Calculated properties

- In4GaNAs4 in I-4: r2SCAN volume 24.2 Å³/atom
- MoB4 in P63/mmc: PET-OMAD-S (machine-learned potential) volume 8.1 Å³/atom
- Y10PN in P2/m, +3% (001) biaxial strain: r2SCAN volume 30.6 Å³/atom
- AgAl4 in R-3m, -1.2% uniaxial strain parallel to [1-100]: EAM (force field) volume 16.6 Å³/atom
- ordered CsHgBrI1.5Cl0.5 in Pm: HSE06 (remark: doubtful: it relaxed to a cell whose proportions differ from the given one's by over 8%) volume 48.8 Å³/atom
- Nb5V2Si in I4/mcm: r2SCAN volume 16.4 Å³/atom
- SrRuGa4 in Pmma: r2SCAN volume 19.6 Å³/atom
- Cd3S2Te in Cm, Imm2 atomic arrangement: Stillinger-Weber (force field) volume 27.6 Å³/atom